| Crystal | Symmetry | Case | Theory | Remark | Result |
|---|---|---|---|---|---|
| W₂CoCuAl₄ | R3̄m, #166 | - | EAM (force field) | - | volume 15.5 Å³ per atom |
| Fm3̄m HoTe(100)/Fm3̄m CaS(100) interface | - | - | r2SCAN+rVV10 with HSE06 band edges | this method failed a lab check: a barrier's change between two metals on one substrate; 4f levels left out | electron barrier 0.902 eV; hole barrier 2.49 eV |
| Y₂ScIr₂ | C2/m, #12 | - | r2SCAN meta-GGA | - | unscreened plasma energy of free electrons 2.16 eV; least unscreened plasma energy over polarisations 1.74 eV; lowest plasmon 11.82 eV; sunlight absorbed by an opaque piece 46 %; daylight through a 10 nm film 24 %; width of hyperbolic range 0.00 eV |
| Ca₃Cr₂O₇ | Cmc2₁, #36 | - | r2SCAN+U | - | hole mass (along b) 2.7 m_e; hole mass (along c) 2.7 m_e |
| Zr₃Ru₂CuIn₃(202̄1) surface | P6̄2m, #189 | - | r2SCAN meta-GGA | - | surface energy 1.60 J/m² |
| Zr8Zn | I4/mmm | - | r2SCAN meta-GGA | - | absorption of a small sphere in water (400 to 700 nm) 15 μm²/μm³; absorption of a small sphere in water (700 to 1350 nm) 4.1 μm²/μm³ |
| ordered In₀.₅Ga₁.₅O₃ | R3̄, #148 | - | r2SCAN meta-GGA | - | net magnetic moment 0.00 μB per atom |
| Nb₂NiSi₂(121) surface | Immm, #71 | no spin | r2SCAN meta-GGA | - | work function 4.44 eV |
| Sc2RuIn | P4/mmm | - | MS2 | - | density of states within about 0.2 eV of the Fermi level 0.342 states/eV per atom |
| Cs₂LiCuF₆ | P3̄m1, #164 | - | r2SCAN meta-GGA | - | other spins edge below the valence band top 0.51 eV; other spins edge above the conduction band bottom 5.29 eV |
| FeZn8 | I4/mmm | - | r2SCAN meta-GGA | - | resistivity times mean free path along worst axis 16.5 ×10⁻¹⁶ Ω m² |
| Er₅Pd₂In₄ | Pbam, #55 | - | r2SCAN meta-GGA | - | elastic constant (C11) 122 GPa; elastic constant (C12) 48.0 GPa; elastic constant (C13) 58.5 GPa; elastic constant (C22) 140 GPa; elastic constant (C23) 57.5 GPa; elastic constant (C33) 99.4 GPa |
| LaRhAsN | P4/nmm, #129 | - | r2SCAN meta-GGA | - | field gradient Vzz (As) 9.28 ×10²¹ V/m²; field gradient's asymmetry (As) 0.00; quadrupole coupling size (As) 69.8 MHz; highest NQR line (As) 34.9 MHz; field gradient Vzz (N) 2.93 ×10²¹ V/m²; field gradient's asymmetry (N) 0.00 |
| FeSbO₂F₂(301) surface | C2/c, #15 | top layer FeSbO₂F₂, then FeSbO₂F₂, from the bulk band edges | r2SCAN+U | - | surface ionization energy 7.08 eV |
| monolayer GaSe stacked on monolayer WSSe | - | - | HSE06 with r2SCAN's spin-orbit shift | - | theoretical lower sheet's gap 1.90 eV; theoretical upper sheet's gap 2.98 eV |
| Ag₂CdSiSe₂S₂ | C2, #5 | holes | HSE06+SOC | - | highest power factor over relaxation time (300 K) 9.5 ×10¹⁰ W/(m K² s); highest power factor over relaxation time (600 K) 25 ×10¹⁰ W/(m K² s); highest power factor over relaxation time (900 K) 39 ×10¹⁰ W/(m K² s) |
| FeTaSe₃ | P2₁/m, #11 | - | r2SCAN+rVV10 | - | largest atomic moment 2.71 μB; magnetisation 0.00 T; size of the spin polarisation at Fermi level 0.00 %; lead of parallel spins over the best other order -139 meV per magnetic atom |
| CaAuSi₃ | I4mm, #107 | on the lattice of CaCuSi3 | r2SCAN meta-GGA | - | mean distance to the nearest neighbour 2.530 Å; mean distance from the Au site to its 5 nearest neighbours 2.429 Å |
| monoclinic GaAlO₃ | C2/m, #12 | Mg on the Ga site (Mg_Ga) | DD-RSH-CAM | further charges may be stable | transition level above valence band (0/-1) 2.40 eV; transition level below conduction band (0/-1) 4.61 eV |
| YNi₃Cu₂ | P6/mmm, #191 | +1.5% biaxial strain in the (0001) plane, other dimensions held | r2SCAN meta-GGA | - | mean distance to the nearest neighbour 2.507 Å; shortest distance from Ni to its first shell of neighbours 2.433 Å; longest distance from Ni to its first shell of neighbours 2.491 Å |
| La₂MgNi₃As₄ | P4̄m2, #115 | - | r2SCAN meta-GGA | - | unscreened plasma energy of free electrons 2.69 eV; least unscreened plasma energy over polarisations 2.14 eV; lowest plasmon 16.01 eV; sunlight absorbed by an opaque piece 51 %; daylight through a 10 nm film 27 %; width of hyperbolic range 0.00 eV |
| MgNiRuAl | F4̄3m, #216 | - | r2SCAN meta-GGA | - | elastic constant (C11) 262 GPa; elastic constant (C12) 106 GPa; elastic constant (C44) 108 GPa |
| MoCrGa | I4mm, #107 | - | r2SCAN meta-GGA | - | plasma frequency 2.03 eV; rms Fermi velocity 2.71 ×10⁵ m/s; resistivity times mean free path 37.8 ×10⁻¹⁶ Ω m²; lowest plasma frequency 1.50 eV; highest plasma frequency 2.25 eV; resistivity times mean free path along best axis 33.2 ×10⁻¹⁶ Ω m² |
| CsCoCl₃ | P6₃/mmc, #194 | at 300 K | r2SCAN+U+rVV10 | - | frequency below which heat is carried in 100 nm grains (50%) 61 cm-1; frequency below which heat is carried in 100 nm grains (90%) 168 cm-1 |
| Cs₃Dy₂US₆ | C2/m, #12 | - | HSE06 hybrid DFT | 4f levels left out | theoretical band gap 0.75 eV |
| TlAg3HfTe4 | P-43m | - | r2SCAN+rVV10 | - | nearest neighbours (Hf–Te) 2.71 Å; nearest neighbours (Ag–Te) 2.86 Å; nearest neighbours (Tl–Te) 3.15 Å |
| NaTaO₃ | R3c, #161 | - | r2SCAN meta-GGA | - | largest coupling of a longitudinal thickness vibration 10.8 %; largest longitudinal piezoelectric strain coefficient 25.5 pC/N; largest longitudinal piezoelectric stress coefficient 5.12 C/m²; largest transverse coefficient e31,f of a clamped film 3.48 C/m²; largest longitudinal piezoelectric voltage coefficient 26.2 mV m/N; largest harvesting figure e31,f²/ε 14.3 GPa |
| WTeO₆ | R3̄, #148 | at 300 K | r2SCAN meta-GGA | - | median free path (heat carriers) 45 nm; median speed (heat carriers) 4.6 km/s; median lifetime (heat carriers) 10 ps |
| Co₄Ag₂AlSn | P4/mmm, #123 | 1 + 1 superlattice | HSE06 hybrid DFT | - | theoretical band gap 0.00 eV |
| LaYZn₂As₂O₂ | P4mm, #99 | - | r2SCAN meta-GGA | - | isochoric specific heat at 298 K 0.333 J/(g K) |
| MoNi₂Rh | Pnma, #62 | - | r2SCAN meta-GGA | - | permittivity at 633 nm (ε1) 8.5; permittivity at 633 nm (ε2) 50 |
| Sr5(BO3)3Br | C2221 | - | r2SCAN meta-GGA | - | elastic constant (C11) 161 GPa; elastic constant (C12) 45.4 GPa; elastic constant (C13) 59.0 GPa; elastic constant (C22) 104 GPa; elastic constant (C23) 54.2 GPa; elastic constant (C33) 119 GPa |